DFT results

At the MACE-MPA-0 (machine-learned potential) level, CrIr4Ru (Amm2) shows a cell volume (Z = 2) of 167.5 Å³ and a volume per atom of 13.96 Å³. At the r2SCAN+rVV10 level, BiMg3O5 (P-1) shows a cell volume of 793.4 Å³ and a number of atoms in the cell of 72. At the HSE06+D3 level, tetragonal RuO$_{4}$ (ruthenium tetraoxide) (I$\bar{4}$2m, No. 121) shows a cell volume of 167.0 Å³ and a number of atoms in the cell of 10. According to DFT-PBEsol, tetragonal Ta$_{4}$ZrHf$_{3}$N$_{4}$ (I4mm, No. 107) has a cell volume of 334.2 Å³ and a number of formula units Z of 2. At the hybrid DFT (HSE06) level, hexagonal Ir$_{3}$Re (P6$_{3}$/mmc, No. 194) shows a cell volume (8 atoms) of 112.3 Å³. At the r2SCAN+rVV10 level, orthorhombic CO (carbon monoxide) (Pnma, No. 62) shows a cell volume of 159.8 Å³ and a number of atoms in the cell of 8. At the r2SCAN+rVV10 level, chalcopyrite-type zinc tin antimonide shows a cell volume of 497.0 Å³, a number of atoms in the cell of 16 and a volume per atom of 31.06 Å³. At the r2SCAN+rVV10 level, triclinic MoRh$_{7}$Se$_{36}$Cl$_{24}$ (P1, No. 1) shows a cell volume of 1772 Å³ and a number of atoms in the cell of 68.